First-principles data

CaCuF₅ [P2₁/c, #14] | r2SCAN | nearest neighbours (Cu–F) 1.83 Å | nearest neighbours (Ca–F) 2.21 Å
CeRuIn₅ [P4/mmm, #123] | r2SCAN | nearest neighbours (Ru–In) 2.76 Å | nearest neighbours (In–In) 2.93 Å | nearest neighbours (Ce–In) 3.30 Å